Calculated properties

NiSi2 (Fm-3m) by HISS -> unit-cell volume (Z = 4) 152.9 Å³
Mg2ZnSTe2 (P3m1) by PBE -> cell volume V 175.3 Å³, number of atoms in the cell 6
Cd3Be2Se4Te (Imm2) by r2SCAN -> volume of the unit cell (Z = 2) 489.9 Å³, volume per atom 24.50 Å³
ZrNi4Pd (F-43m) by r2SCAN -> unit cell volume 305.5 Å³, number of formula units Z 4
Nb2GaC MAX phase (P63/mmc) by HSE06 -> conventional cell volume 114.3 Å³, number of formula units Z 2, volume per atom 14.29 Å³
MgZn7Ni8O16 (R-3m) by r²SCAN+U -> cell volume V (hexagonal axes, 96 atoms) 904.3 Å³
Ag3Pb (Pm-3m) by LAK -> unit cell volume (Z = 1) 90.67 Å³, volume per atom 22.67 Å³
smithite (AgAsS2) (C2/c) by r²SCAN+rVV10 -> cell volume V (96 atoms) 1999 Å³
double perovskite MgLa2GeO6 by MACE-MPA-0 (machine-learned potential) -> unit cell volume (hexagonal axes, Z = 3) 361.8 Å³, volume per atom 12.06 Å³
LiBe(SO4)F (Cc) by HSE06 -> unit-cell volume (Z = 4) 380.2 Å³
HfPdGe (F-43m) by rSCAN -> unit cell volume (12 atoms) 226.5 Å³
BiPdO2Cl (I4mm) by r²SCAN+rVV10 -> unit-cell volume (10 atoms) 163.5 Å³, volume per atom 16.35 Å³
Co2PtNi2 (C2/m) by PET-OMat-S (machine-learned potential) -> volume of the unit cell (10 atoms) 118.7 Å³
Na2TiO3 (C2/c) by r2SCAN -> unit-cell volume (Z = 4) 317.8 Å³
HfNbZr2O8 (I-42m) by PBEsol -> conventional cell volume 261.2 Å³, number of atoms in the cell 24
Ag2CaO4 (I41/a) by r2SCAN -> volume of the unit cell 354.6 Å³, number of formula units Z 4, volume per atom 12.67 Å³